Simulation summary

crystal	symmetry	theory	remark	result
rhombohedral ScWB2O6	R-3, #148	r2SCAN	-	total spin moment 0.00 μB per formula unit
orthorhombic SnMnCdO4	Imma, #74	HSE06	-	total spin moment 0.00 μB/formula unit
Er4Fe2NiCuC4	P42/mmc	r2SCAN	4f moments left out	magnetic moment 0.00 μB/formula unit
RbCuO	I4/mmm	r²SCAN+U+rVV10	-	net moment 0.00 μB/formula unit
ZnGa2SiN4	Pmn21	HSE06	-	total spin moment 0.00 μB per formula unit
hexagonal Ni3BaS3	P63/m, #176	r2SCAN	-	magnetic moment 0.00 μB/formula unit
tetragonal HfGeTe	P4/nmm, #129	PBE	-	total magnetic moment 0.00 μB per formula unit
tetragonal Al5RhSc	P4/mmm, #123	MS2	-	magnetic moment 0.00 μB per formula unit
tetragonal TiCuBa2N3	P4/nmm, #129	r2SCAN	-	total spin moment per formula unit 0.00 μB
Ca2Au6Si3	P-62m	r2SCAN	-	total spin moment per formula unit 0.00 μB
orthorhombic Ga6Mg3As8	Pmm2, #25	r2SCAN	-	total magnetic moment per formula unit 0.00 μB
NaLiNb2O6	R3	r²SCAN+rVV10	-	magnetic moment 0.00 μB per formula unit
orthorhombic AlRe2W2Si7	Imm2, #44	r2SCAN	-	magnetic moment 0.00 μB per formula unit
orthorhombic Co2YP2	Fmmm, #69	r2SCAN	another spin order may be lower	magnetic moment 1.60 μB per formula unit
SrLaGaO4	I4mm	HSE06	-	total magnetic moment per formula unit 0.00 μB
ZrNiSb	Pnma	LDA	-	total spin moment per formula unit 0.00 μB